DFT results

formula	symmetry	case	method	remark	result	lab value
Ga2TeSe	R3m	-	DD-RSH-CAM with spin-orbit coupling	-	calculated DD-RSH-CAM minimum direct gap minus fundamental gap 0.00 eV	-
TiSnS4	Imma	-	LDA	-	V/N 20.4 A^3/atom	-
Y2TeSe2	Immm	at T = 600 K	r2SCAN+rVV10	-	frequency at 50% cumulative lattice thermal conductivity 59 cm^-1; frequency at 90% cumulative lattice thermal conductivity 132 cm^-1	-
skutterudite PrOs4Sb12	-	-	r²SCAN	-	ε_2 at 0.5 eV excluding the intraband (Drude) term 8.0; ε_2 at 0.75 eV excluding the intraband (Drude) term 2.2; ε_2 at 1 eV excluding the intraband (Drude) term 3.3; ε_2 at 1.25 eV excluding the intraband (Drude) term 19; ε_2 at 1.5 eV excluding the intraband (Drude) term 17; ε_2 at 2 eV excluding the intraband (Drude) term 16	-
Nb3GaC	Cmcm	-	r²SCAN	-	V/N 14.9 A^3/atom	-
SrAg2Zn2	P4/nmm	-	r²SCAN	-	DOS at the Fermi level 0.47 per eV per atom	-
Cs2UMo3O12	P2/c	-	r2SCAN+U shifted to the HSE06 gap	-	refractive index along the c axis at 589 nm 2.11; RI (589 nm, ⊥ bc plane) 2.34; b-axis refractive index at 589 nm 2.67	-
Y3Ni	Cmcm	-	MACE-MPA-0 (machine-learned potential)	-	V/N 26.5 A^3/atom	-
Ba4Zr3PbO12	Im-3m	-	r²SCAN	doubtful	harmonic mean of the directional hole effective masses 1.286 m₀	-
ordered Sn0.5Si0.5O2	P312	(0001) in-plane biaxial strain of +3%, no out-of-plane cell relaxation	GGA-PBEsol	-	calculated band-gap energy 1.95 eV	-
Fm-3m HfO2(110) on Ia-3 Dy2O3(110)	-	-	r2SCAN+rVV10	-	work of separation W_sep 3.27 J m-2; minimum interfacial distance 2.08 angstrom; interfacial dipole 1.20 eV	-
ScAlCO	P63mc	-	r²SCAN	-	average Sc vibrational frequency ω_av 266 cm^-1; average Al vibrational frequency ω_av 395 cm^-1; average C vibrational frequency ω_av 597 cm^-1; average O vibrational frequency ω_av 440 cm^-1	-
Cu3SbSe3	Pnma	self-trapped hole	r²SCAN	no self-trapped carrier was found	polaron stabilization energy 0.00 eV	-
Ca2Co2B2P4O16(OH)2·4H2O	P-1	-	r2SCAN+U	-	principal EFG component V_zz at the Ca site -2.14 ×10²¹ V/m²; asymmetry parameter η of the Ca EFG tensor 0.18; modulus of the calcium nuclear quadrupole coupling e²Qq/h 2.12 MHz; highest nuclear quadrupole resonance frequency of calcium 0.452 MHz; principal EFG component V_zz at the Co site -8.64 ×10²¹ V/m²; asymmetry parameter η of the Co EFG tensor 0.83	-
R-3m Bi3Se4(0001)/P63/mmc Nd(0001) stack	-	-	r2SCAN+rVV10	-	work of separation W_sep 2.72 J m-2; minimum interfacial distance 2.74 angstrom; contact potential difference 1.19 eV	-
AmTiSbO6	P312	-	r2SCAN shifted to the HSE06 gap	-	long-wavelength refractive index 2.01; optical dielectric constant 4.05; 589 nm refractive index 2.07; Δn (long-wavelength limit) 0.053; refractive-index anisotropy at 589 nm 0.056; Abbe number (ν_d) 22	-
Ca3BrCl5	Cmmm	-	r2SCAN+rVV10	-	electron DOS mass m_de 0.93 m₀; N_c at room temperature 2.2e+19 cm^-3; spacing of the two lowest CBs 0.08 eV; hole effective mass m_h* 5.0 m₀; density-of-states mass m_d* for holes 3.4 m₀; hole effective density of states (Nv) at room temperature 1.5e+20 cm^-3	-
Cs4Bi2CdCl12	R-3m	-	r2SCAN+rVV10	-	shear modulus 9.2 GPa; Young's modulus E 23.9 GPa; Poisson's ratio ν 0.30; density 4.08 g/cm³; bulk modulus (K) 19.5 GPa; universal elastic anisotropy (A_U) 0.05	-
Sr on ZnS(110)	-	-	r2SCAN with HSE06 band edges	this method failed a lab check: a barrier's change between two contacts on one III–V crystal; this method failed a lab check: a barrier's change between two nitrides or other such compounds on Si or Ge	n-type SBH 0.69 eV; p-type SBH 2.66 eV	-
TaFe4Ru	F-43m	-	r2SCAN + SOC	-	m_L(Ta) with spins along the a direction -0.028 μ_B; m_L(Fe) with spins along the a direction 0.057 μ_B; m_L(Ru) with spins along the a direction 0.065 μ_B	-
Ba2Au5Ga2	P4/mmm	-	r²SCAN	-	resistivity–mean free path product along the worst axis 18.2 ×10⁻¹⁶ Ω m²	-
ZrHTeCl	R3m	-	r2SCAN+rVV10	-	energy above hull (E_hull) 0.0 meV atom⁻¹; cohesive energy per atom 4.33 eV per atom; density 5.27 g/cm³; formation energy with SOC -1.299 eV per atom	-
Sc on top of GaAs(110)	-	-	r2SCAN with HSE06 band edges	this method failed a lab check: a barrier's change between two contacts on one III–V crystal; this method failed a lab check: a barrier's change between two nitrides or other such compounds on Si or Ge	n-type SBH 0.385 eV; p-type SBH 0.841 eV	Sc on GaAs: Schottky barrier for electrons 0.71 eV (film, 1e+16 carriers per cm³, MOCVD-grown GaAs, metal deposited in UHV, I-V)
Nb2Sn3SSe9	P3m1	under biaxial strain of +3% in the (0001) plane	LDA	-	mean density of states in a window of roughly ±0.4 eV centred on E_F 0.361 states/eV per atom	-